DFT results

## Ti2Ni2InSb (I-42d), at 600 K
r2SCAN meta-GGA results
phonon frequency at 50% of cumulative κ_lat (grain size 100 nm): 77 cm-1
phonon frequency at 90% of cumulative κ_lat (grain size 100 nm): 129 cm-1

## KCo2As2 (I4/mmm)
DFT (PBEsol) results
lowest zone-centre optic mode frequency (negative when imaginary): 115.6 cm-1
basal-plane ρe-ph at 300 K: 17.45 micro-ohm cm
ρph(300 K) along c: 81.67 micro-ohm cm
electron-phonon coupling strength λ: 0.219
electronic MFP λe (T = 300 K): 10.19 nm

## Bi2B8O15 (P21)
r2SCAN shifted to the HSE06 gap with spin–orbit coupling results
direct-transition absorption onset at α = 1 × 10⁴ cm⁻¹: 5.39 eV
calculated absorption onset relative to the band gap: 0.18 eV
direct-transition absorption onset at α = 10 × 10⁴ cm⁻¹: 5.50 eV
absorption coefficient at 589 nm from direct transitions: 0.00 per μm
limiting efficiency of a 0.5-micrometre-thick solar cell based on the direct absorption spectrum: 0.0 %

## CaMn3Sn4O12 (Im-3)
HSE06 hybrid DFT results
calculated lowest direct bandgap: 1.86 eV
calculated E_gap with SO coupling: 1.83 eV